First-principles data

- Au7AgCoSn3 in Imm2: optB88-vdW (remark: doubtful; another spin order may be lower) magnetic moment per formula unit 1.03 μB
- Al2 Ni4 O7 in #164: r2SCAN+U+rVV10 magnetic moment per formula unit 0.00 μB
- B1 C1 Fe1 Nb1 in #129: MS2 (remark: another spin order may be lower) magnetic moment per formula unit 1.76 μB
- thallium antimony ditelluride in #166: HSE magnetic moment per formula unit 0.00 μB
- TiAlO3 in R-3: r²SCAN (remark: other calculations of this phase find no net moment) magnetic moment per formula unit 1.0 μB
- Sc2Tc2C3 in C2/m: r²SCAN magnetic moment per formula unit 0.00 μB
- As1 Sc3 Te2 in #12: vdW-DF3-opt2 magnetic moment per formula unit 0.00 μB
- LaMnGe in P4/nmm: PBEsol+SOC (remark: other calculations of this phase find no net moment) magnetic moment per formula unit 1.84 μB
- Al2 Ba1 Ca1 Si2 in #187: r²SCAN magnetic moment per formula unit 0.00 μB
- Nb5 Rh6 Sn1 in #65: r²SCAN magnetic moment per formula unit 0.00 μB
- Li6NBr3 in P21/c: r²SCAN magnetic moment per formula unit 0.00 μB
- potassium manganese trichloride in #127: DD-r2SCANH (remark: not the ground state) magnetic moment per formula unit 5.0 μB
- Ba1 S2 Te1 Zr1 in #129: r2SCAN+rVV10 magnetic moment per formula unit 0.00 μB
- Ag1 Au1 Na4 in #124: r²SCAN magnetic moment per formula unit 0.00 μB
- RbLaTa2O7 in P4/mmm: HSE magnetic moment per formula unit 0.00 μB
- Au1 Cl6 Mn1 Tl1 in #5: r2SCAN+U+rVV10 magnetic moment per formula unit 0.00 μB
- Cr2 N3 Nb1 in #71: vdW-DF-cx magnetic moment per formula unit 4.47 μB
- Fe3 Ga1 Nb1 Zr1 in #164: r²SCAN magnetic moment per formula unit 0.00 μB
- RbAgBi2O4 in C2/m: optB86b-vdW magnetic moment per formula unit 0.00 μB
- Pt1 Si1 V1 in #216: SCAN (remark: another spin order may be lower) magnetic moment per formula unit 1.00 μB
- Br2 C1 Th2 in #166: r2SCAN+rVV10 magnetic moment per formula unit 0.00 μB
- Hf1 K1 N3 O1 Rb1 Ta1 in #61: r²SCAN magnetic moment per formula unit 0.00 μB
- Bi1 Co1 O2 S1 in #25: LDA+U (remark: not the ground state) magnetic moment per formula unit 2.31 μB
- Ag1 Fe1 Na2 O3 in #14: PBE+U magnetic moment per formula unit 0.00 μB